Computed values

At the optB86b-vdW level, LuOI [#129] shows a unit cell volume (Z = 2) of 136.1 Å³ and a volume per atom of 22.68 Å³. According to DFT-r2SCAN, Mn3FeAl4 [#123] has a volume of the conventional unit cell of 109.1 Å³ and a number of formula units Z of 1. At the DFT-r2SCAN level, Ga2AlP2Sb [#119] shows a unit-cell volume of 276.6 Å³ and a number of atoms in the cell of 12. At the DFT (LDA) level, MgTi2Mo [#123] shows a cell volume V of 67.27 Å³ and a number of formula units Z of 1. At the DFT-r2SCAN level, CuGaO2 [#115] shows a cell volume of 46.80 Å³ and a number of atoms in the cell of 4. At the DFT-r2SCAN level, Ti2MoGe [#123] shows a unit cell volume of 62.32 Å³, a number of formula units Z of 1 and a volume per atom of 15.58 Å³. At the DFT-r2SCAN level, TiCuAg3Al [#38] shows a cell volume (Z = 2) of 187.5 Å³. At the MACE-MPA-0 (machine-learned potential) level, PbZn4S5 [#119] shows a volume of the conventional unit cell (20 atoms) of 453.5 Å³.